compound  space group  theory  result
CsCl-type AgSc  -  r²SCAN  isochoric heat capacity (50 K) 22.2 J/(mol K); isochoric heat capacity (100 K) 37.6 J/(mol K); isochoric heat capacity (200 K) 46.2 J/(mol K); isochoric heat capacity (298 K) 48.2 J/(mol K); isochoric heat capacity (600 K) 49.4 J/(mol K); isochoric heat capacity (1000 K) 49.8 J/(mol K)
Al2MnTe4  No. 121  r2SCAN+rVV10  vibrational entropy (50 K) 46.9 J/(mol K); vibrational entropy (100 K) 110.6 J/(mol K); vibrational entropy (200 K) 204.4 J/(mol K); vibrational entropy (298 K) 268.1 J/(mol K); vibrational entropy (600 K) 385.7 J/(mol K); vibrational entropy (1000 K) 473.9 J/(mol K)